Calculated properties

Cs3HSe2O8 (C2/m) was studied in OFR2, where its unit cell volume equals 529.0 Å³ and its number of atoms in the cell equals 28.
Within r²SCAN+rVV10, C16H26Cl2CoN2O2 (P-1) is found to have a cell volume of 437.1 Å³, a number of atoms in the cell of 49 and a volume per atom of 8.920 Å³.
Within r2SCAN, CuGaCl4 (I-4) is found to have a unit-cell volume (12 atoms) of 302.4 Å³ and a volume per atom of 25.20 Å³.
B2 CsAu was studied in AM05, where its unit cell volume equals 77.96 Å³ and its number of formula units Z equals 1.